Calculated properties

Calculations on the (101) surface plane of Zn3Pt4Mn in I4/mmm, No. 139 (a half-occupied layer of Zn termination above Pt, Zn, Pt and Mn) with DFT-r2SCAN yield a moment within spheres of topmost atoms (Mn) of 4.14 μB.

With DFT-r2SCAN, we obtain for the (001) surface plane of In4AuEu in Cmcm, No. 63 (a half-occupied layer of EuAuIn termination above In) a moment within spheres of topmost atoms (Eu) of 6.91 μB.

Calculations on the (011) surface plane of Ag2CuN4O12 in P-1, No. 2 (2 O termination above O) with DFT-r2SCAN yield a moment within spheres of topmost atoms (Cu) of 0.65 μB.

With DFT-r2SCAN, we obtain for the (010) surface plane of TcPuB4 in Pbam, No. 55 (2 B termination above Pu) a moment within spheres of topmost atoms (Pu) of 4.42 μB.

With DFT-r2SCAN, we obtain for the (110) surface of Co2VAl in Fm-3m (ending in Co2VAl over Co2VAl) a moment within spheres of topmost atoms (Co) of 1.09 μB.

With DFT-r2SCAN, we obtain for the (110) surface plane of GaNbCo2 in Fm-3m, No. 225 (GaNbCo2 termination above GaNbCo2) a moment within spheres of topmost atoms (Co) of 1.00 μB.

Calculations on the (0001) surface plane of GdH3 in P-3c1, No. 165 (3 H termination above H) with DFT-r2SCAN yield a moment within spheres of topmost atoms (Gd) of 6.83 μB.

Calculations on the (10-11) surface plane of Cr2C3N6 in R-3c, No. 167 (N termination above CN) with DFT-r2SCAN yield a moment within spheres of topmost atoms (Cr) of 2.37 μB.

Calculations on the (010) surface of C7H7MnN7O in Cc (ending in N over H, N (out of CN), H (out of CH2), HN (out of CHN), C (out of CHN), CH (out of CH2), C (out of CN), 2 H, C and N) with r2SCAN+rVV10 yield a moment within spheres of topmost atoms (Mn) of 3.92 μB.

With r2SCAN+U, we obtain for the (001) surface plane of VMnF5 in C2/c, No. 15 (a half-occupied layer of MnF termination above F) a moment within spheres of topmost atoms (Mn) of 4.11 μB and a moment within spheres of topmost atoms (V) of 1.48 μB.

Calculations on the (001) surface plane of Ti3Gd2Na2O10 in I4/mmm, No. 139 (Na termination above O) with DFT-r2SCAN yield a moment within spheres of topmost atoms (Gd) of 6.91 μB.

With DFT-r2SCAN, we obtain for the (10-1) surface of Eu3NbO6 in P21/c (ending in O over O and O) a moment within spheres of topmost atoms (Eu) of 6.41 μB.